Calculated properties

| crystal | space group | theory | result |
|---|---|---|---|
| monoclinic rubidium neptunium oxide Rb3NpO4 | P2/c | r2SCAN+U | abs(m_spin) on Np (SOC) 1.67 μB; total spin moment M_spin with spin–orbit coupling (SOC) 1.88 μB per formula unit |
| rhombohedral lithium plutonium sulfide Li8PuS6 | R-3 | r2SCAN | abs(m_spin) on Pu (SOC) 3.77 μB; total spin moment M_spin with spin–orbit coupling (SOC) 3.85 μB per formula unit |
| trigonal Li3CmSb2 | P-3m1 | r2SCAN | magnitude of the Cm spin magnetic moment with spin-orbit coupling 6.75 μB; total spin moment M_spin with spin–orbit coupling (SOC) 6.84 μB per formula unit |
| cubic gadolinium copper antimonide Gd3Cu3Sb4 | I-43d | r2SCAN | abs(m_spin) on Gd (SOC) 7.02 μB; total spin moment M_spin with spin–orbit coupling (SOC) 6.97 μB per formula unit |